Computed values

When a (010) slab of phosphorus pentaselenide (P2Se5) (P21/c) is calculated with r²SCAN+rVV10, the E_vac − E_VBM is 5.25 eV. We ran DFT (PBEsol) on a substitutional Po impurity at the Te site in a sheet of Se6TeTi2 (1 out of 5) and found that its E_vac − E_VBM is 5.38 eV. When a (010) slab of CsPdRbSe2 (Imm2) (d_slab = 7.6 Å) is calculated with DFT (PBEsol), the E_vac − E_VBM is 3.78 eV. When the (0001) surface of TiS2 (R-3m) is calculated with r²SCAN+D4, the E_vac − E_VBM is 6.06 eV. When a (11-20) slab of AgOSeY (R-3m) (d_slab = 5.9 Å) is calculated with DFT (LDA) (remark: doubtful: the cells may differ in a second way, such as a distortion that only some of them made, so their differences needn't come from the stated change), the E_vac − E_VBM is 4.94 eV. When an isolated sheet of Br2CY2 (R-3m) (2-layer) is calculated with r²SCAN+D3(BJ), the E_vac − E_VBM is 5.87 eV. We ran hybrid DFT (HSE06) on a (010) slab of SSe2Sr3 (Immm) (outermost layer SSe2Sr3, subsurface SSe2Sr3, from the bulk band edges) and found that its E_vac − E_VBM is 5.05 eV. We ran hybrid DFT (HSE06) on a (001) slab of Cu2O10P2U (C2/m) (outermost layer a half layer of Cu, subsurface O, from the bulk band edges) and found that its E_vac − E_VBM is 8.29 eV. When a (001) slab of BeS5Zn4 (I-4m2) (outermost layer a half layer of Be, subsurface S, from the bulk band edges) is calculated with DFT (r2SCAN), the E_vac − E_VBM is 6.09 eV. When the (01-12) surface of CsMgH3 (R-3m) (ending in half a plane of H over Cs, from the bulk band edges) is calculated with DFT (r2SCAN), the E_vac − E_VBM is 4.31 eV. We ran hybrid DFT (HSE06) on the (11-20) surface of Rb2Se2 (P-62m) (ending in 2 Rb over Rb and 6 Se, from the bulk band edges) and found that its E_vac − E_VBM is 3.37 eV.